Calculated properties

Compound & Symmetry & System & Functional & Lattice thermal conductivity along the a axis [W/mK] & Lattice thermal conductivity along [010] [W/mK] & Lattice thermal conductivity along the c axis [W/mK] \\
\hline
CuAlHfS$_4$ & Imma & at 600 K & DFT-r2SCAN & 2.0 & 2.1 & 1.6 \\